First-principles data

We ran PBE on Mn2Fe7Pt3Si8 [Pmmm] and found that its density is 9.20 g/cm^3, its energy above the convex hull of competing phases is 59 meV per atom, its E_coh is 5.23 eV atom⁻¹ and its density of states at the Fermi energy is 0.17 per eV per atom. We ran r2SCAN on HfCo6Be6 [Immm] and found that its density is 7.07 g/cm^3, its energy above the convex hull of competing phases is 125 meV per atom, its E_coh is 4.52 eV atom⁻¹ and its density of states at the Fermi energy is 0.47 per eV per atom. When Zr2CBi2 [P-3m1, #164] is calculated with r²SCAN+rVV10, the density is 9.01 g/cm^3, the energy above the convex hull of competing phases is -28 meV per atom, the E_coh is 5.63 eV atom⁻¹ and the density of states at the Fermi energy is 0.33 per eV per atom. When Li2AuCl3 (lithium gold chloride) [R-3m, #166] is calculated with r²SCAN+D4, the density is 4.52 g/cm^3 and the energy above the convex hull of competing phases is 17 meV per atom. We ran r2SCAN on ThMnRh2 [Fm-3m] and found that its density is 10.97 g/cm^3, its E_coh is 5.62 eV atom⁻¹ and its density of states at the Fermi energy is 0.51 per eV per atom. When Rb2MnH5 (rubidium manganese hydride) [P4/mmm, #123] is calculated with r2SCAN, the density is 2.62 g/cm^3 and the E_coh is 2.25 eV atom⁻¹. When the Y-Co compound Y2Co3 [Cmce, #64] is calculated with r2SCAN, the density is 6.52 g/cm^3, the energy above the convex hull of competing phases is 14 meV per atom, the E_coh is 4.60 eV atom⁻¹ and the density of states at the Fermi energy is 0.68 per eV per atom. When K2SiO3 (orthorhombic) is measured, the density is 2.417 g/cm³. When K2SiO3 [C2/m, #12] is calculated with r²SCAN+rVV10, the density is 2.70 g/cm^3 and the E_coh is 5.08 eV atom⁻¹. When Cs2ZrSeCl4 [Cmcm, #63] is calculated with r2SCAN, the density is 3.22 g/cm^3, the energy above the convex hull of competing phases is 20 meV per atom and the E_coh is 3.99 eV atom⁻¹. When (SF3)(SOF2)(SO3F) [P1, #1] is calculated with r2SCAN, the density is 2.27 g/cm^3, the energy above the convex hull of competing phases is 84 meV per atom and the E_coh is 3.50 eV atom⁻¹. When AgCu3S5 (silver copper sulfide) [P-6m2, #187] is calculated with r²SCAN+rVV10, the density is 4.71 g/cm^3, the energy above the convex hull of competing phases is 74 meV per atom, the E_coh is 3.59 eV atom⁻¹ and the density of states at the Fermi energy is 0.45 per eV per atom. When Na3Ba2N (sodium barium nitride) [P-3m1, #164] is calculated with r2SCAN, the density is 2.66 g/cm^3, the energy above the convex hull of competing phases is 5 meV per atom, the E_coh is 2.31 eV atom⁻¹ and the density of states at the Fermi energy is 0.50 per eV per atom. We ran r²SCAN+rVV10 on (NO2)AgF4 [P-1] and found that its density is 3.82 g/cm^3, its energy above the convex hull of competing phases is -26 meV per atom and its E_coh is 3.03 eV atom⁻¹. When CoRh3 [Pm-3m] is calculated with r2SCAN, the density is 11.49 g/cm^3, the E_coh is 5.24 eV atom⁻¹ and the density of states at the Fermi energy is 0.98 per eV per atom. When Ba2SrWO6 (barium strontium tungsten oxide) [C2/m, #12] is calculated with r2SCAN, the density is 6.73 g/cm^3, the energy above the convex hull of competing phases is -37 meV per atom and the E_coh is 6.08 eV atom⁻¹. We ran r2SCAN on CaMg2F6 (calcium magnesium fluoride) [P-31m, #162] and found that its density is 3.00 g/cm^3, its energy above the convex hull of competing phases is 25 meV per atom and its E_coh is 5.14 eV atom⁻¹. As measured, KFeSi2O6 (Fe-leucite, pseudo-isometric, I41/a) has a density of 2.59 g/cm³. We ran r²SCAN+U on KFeSi2O6 [C2] and found that its density is 2.53 g/cm^3. We ran r2SCAN on the Li-Rh compound Li7Rh [I41/amd, #141] and found that its density is 1.93 g/cm^3, its energy above the convex hull of competing phases is 34 meV per atom, its E_coh is 2.08 eV atom⁻¹ and its density of states at the Fermi energy is 0.28 per eV per atom. In experiments on BaAg2GeSe4 (I222), the density is 5.821 g/cm³ (orthorhombic, calculated from X-ray cell). We ran r²SCAN+rVV10 on BaAg2GeSe4 [I222, #23] and found that its density is 5.84 g/cm^3 and its E_coh is 3.77 eV atom⁻¹. We ran r2SCAN on Ba2Ga3Si [P6/mmm] and found that its density is 5.10 g/cm^3, its E_coh is 3.46 eV atom⁻¹ and its density of states at the Fermi energy is 0.46 per eV per atom. We ran r²SCAN+rVV10 on the Li-Rh-Bi compound LiRhBi [F-43m, #216] and found that its density is 8.91 g/cm^3, its energy above the convex hull of competing phases is 179 meV per atom, its E_coh is 3.55 eV atom⁻¹ and its density of states at the Fermi energy is 0.60 per eV per atom. When K2FeH6 (potassium iron hydride) [P-3m1, #164] (non-spin-polarized) is calculated with r2SCAN, the density is 2.27 g/cm^3 and the E_coh is 2.19 eV atom⁻¹. In experiments on InOF (Fddd), the density is 6.6 g/cm³. We ran PBEsol on InOF [R-3m, #166] and found that its density is 7.053 g/cm^3, its average nearest-neighbor distance ⟨dNN⟩ is 2.209 angstrom, its unit-cell parameter a is 3.641 angstrom, its unit-cell parameter c is 18.43 angstrom and its mean distance d_avg of the 8 nearest atoms from the In site is 2.266 angstrom. When Hg7Sb2 (mercury antimonide) [R-3, #148] is calculated with r²SCAN+rVV10, the density is 11.50 g/cm^3, the E_coh is 1.15 eV atom⁻¹ and the density of states at the Fermi energy is 0.13 per eV per atom.